Calculated properties

With HSE06, we obtain for a neutral O vacancy in GaGeO3 [P-31m] (O-rich) a defect formation energy of 4.11 eV. Calculations on a neutral H interstitial in Nb2MoGa2 [P4/mbm] (30-atom cell, from the pure elements) with PBEsol yield a defect formation energy of -0.53 eV. With HSE06, we obtain for a neutral Ti vacancy defect (v(Ti)) in tetragonal Cu₃TiS₄ [I4̄2m] (32-atom cell, chemical potentials of the pure elements) (remark: doubtful: it includes the strain energy of another functional's geometry) a defect formation energy of 7.34 eV. Calculations on neutral interstitial Tl (Tlᵢ) in trigonal thallium aluminum molybdate (TlAlMo₂O₈) [P3̄m1] (36-atom cell, chemical potentials of the pure elements) with PBEsol yield a defect formation energy of 1.86 eV. With r2SCAN+rVV10, we obtain for a neutral C vacancy defect (v(C)) in orthorhombic CH₃CsN₂O [P2₁2₁2₁] (C-rich conditions) a defect formation energy of 3.02 eV. Calculations on a neutral Zr-on-Sb antisite (4-fold site) in Zr3Pt4Sb4 [I-42m] (33-atom cell, from the pure elements) with r2SCAN yield a defect formation energy of 1.73 eV. With SOGGA, we obtain for a neutral Ge-on-Sn antisite (next to 4 Ge) in Sn2Si5C2Ge5 [P1] (28-atom cell, from the pure elements) (remark: doubtful: it includes the strain energy of another functional's geometry) a defect formation energy of -0.39 eV. Calculations on a neutral S interstitial in Ba4Bi2S [C2/m] (28-atom cell, from the pure elements) with HSE06 (remark: doubtful: it includes the strain energy of another functional's geometry) yield a defect formation energy of -1.85 eV. With r2SCAN+rVV10, we obtain for a neutral Ge vacancy in Ti3Pt3GeSi2 [Imm2] (36-atom cell, from the pure elements) a defect formation energy of 4.31 eV. With HSE06, we obtain for a neutral Se vacancy defect (v(Se)) (site 3 of 5) in trigonal Pt₃ZrSe₅Te₃ [P3m1] (36-atom cell, chemical potentials of the pure elements) (remark: doubtful: it includes the strain energy of another functional's geometry) a defect formation energy of 1.81 eV. With PET-OMat-S+D3(BJ) (machine-learned potential), we obtain for a neutral As vacancy defect (v(As)) (site 5 of 6) in rhombohedral Al₇As₆Sb [R3m] (42-atom cell, chemical potentials of the pure elements) a defect formation energy of 3.84 eV. With PBEsol, we obtain for a neutral Nb vacancy defect (v(Nb)) (site 3 of 3) in monoclinic Nb₂TaC₃ [C2/m] (36-atom cell, chemical potentials of the pure elements) a defect formation energy of 4.72 eV. Calculations on neutral interstitial Te (Teᵢ) in monoclinic ordered HfSe₁.₄Te₀.₆ [Cm] (30-atom cell, chemical potentials of the pure elements) with vdW-DF-cx (remark: doubtful: it includes the strain energy of another functional's geometry) yield a defect formation energy of 2.29 eV. With HSE06, we obtain for a neutral Si-on-Ge antisite (Si(Ge)) (site 6 of 7) in trigonal ordered Sn₀.₅Ge₀.₄₃₇₅Si₀.₀₆₂₅ [P3m1] (48-atom cell, chemical potentials of the pure elements) (remark: doubtful: it includes the strain energy of another functional's geometry) a defect formation energy of 0.25 eV. Calculations on a neutral Nb vacancy defect (Va(Nb)) (site 2 of 3) in trigonal V₂Nb₃TaC₃ [P3m1] (36-atom cell, chemical potentials of the pure elements) with r2SCAN yield a defect formation energy of 4.63 eV. Calculations on a neutral O vacancy defect (v(O)) (site 3 of 6) in triclinic NiNa₄TeO₆ [P1̄] (48-atom cell, chemical potentials of the pure elements) with r2SCAN+rVV10 yield a defect formation energy of 3.48 eV. With HSE06, we obtain for a neutral Te-on-Ag antisite (Te(Ag)) in monoclinic Tl₃AgTe₂ [P2₁/c] (24-atom cell, chemical potentials of the pure elements) (remark: doubtful: it includes the strain energy of another functional's geometry) a defect formation energy of 1.21 eV. Calculations on a neutral C vacancy defect (v(C)) (site 4 of 5) in rhombohedral NbSi₄C₅ [R3m] (40-atom cell, chemical potentials of the pure elements) with PBEsol yield a defect formation energy of 1.47 eV. With HSE06, we obtain for a neutral Ru-on-Al antisite (next to 2 Co, 4 Rh and 2 Ru) in Ru2Rh3CoAl6 [I4/mmm] (24-atom cell, from the pure elements) (remark: doubtful: it includes the strain energy of another functional's geometry) a defect formation energy of 2.15 eV. With r2SCAN, we obtain for a neutral S vacancy defect (v(S)) in cubic RhSbS [P2₁3] (S-rich conditions) a defect formation energy of 3.16 eV. Calculations on a neutral O vacancy defect (v(O)) in monoclinic manganese metasilicate (MnSiO₃) [C2/c] (8f site at (0.13, 0.26, 0.14), O-rich conditions) with r2SCAN+U yield a defect formation energy of 5.80 eV. Calculations on a neutral H interstitial in Ca2Pt4NiGe3 [P-4m2] (30-atom cell, from the pure elements) with PBEsol yield a defect formation energy of -0.22 eV. Calculations on a neutral Pu-on-Sr antisite in SrPuO4 [R-3m] (24-atom cell, from the pure elements) with MACE-MPA-0 (machine-learned potential) yield a defect formation energy of -2.65 eV. Calculations on a neutral Cd vacancy defect (v(Cd)) in orthorhombic Cd₅Au₂Ca [Immm] (Cd-rich conditions) with r2SCAN yield a defect formation energy of 0.50 eV. With PET-OMat-S (machine-learned potential), we obtain for a neutral Ga vacancy defect (v(Ga)) (site 2 of 2) in tetragonal ordered Ba₀.₅Sr₀.₅GaAl [P4mm] (24-atom cell, chemical potentials of the pure elements) a defect formation energy of 1.62 eV. Calculations on neutral B in an interstitial position (Bᵢ) in tetragonal AuCo₂Se₄ [I4₁/amd] (28-atom cell, chemical potentials of the pure elements) with PBEsol yield a defect formation energy of 1.39 eV. With OFR2, we obtain for a neutral Ag vacancy defect (v(Ag)) in tetragonal Al₆AgSr [P4/mmm] (32-atom cell, chemical potentials of the pure elements) (remark: doubtful: it includes the strain energy of another functional's geometry) a defect formation energy of 1.25 eV. With r2SCAN, we obtain for a neutral Si vacancy defect (v(Si)) in orthorhombic ruthenium sesquisilicide (Wyckoff 8d, x = 0.07, y = 0.21, z = 0.94, silicon-rich growth) a defect formation energy of 3.27 eV. Calculations on a neutral I-on-Mg antisite (I(Mg)) (site 1 of 2) in rhombohedral AgMg₂O₆I [R3] (40-atom cell, chemical potentials of the pure elements) with PBEsol yield a defect formation energy of 6.88 eV. Calculations on a neutral Au vacancy defect (v(Au)) in hexagonal AuLaGe [P6₃mc] (Au-rich conditions) with r2SCAN yield a defect formation energy of 1.48 eV. With r2SCAN, we obtain for a neutral Ta vacancy defect (v(Ta)) (next to 3 Hf, 4 Si and 8 Ta) in orthorhombic Ta₃HfSi₂ [Fmm2] (36-atom cell, chemical potentials of the pure elements) a defect formation energy of 2.68 eV. Calculations on a neutral Sn vacancy (4-fold site) in La2Ir4Sn3Ge [P-4m2] (30-atom cell, from the pure elements) with MACE-MPA-0 (machine-learned potential) yield a defect formation energy of 0.54 eV.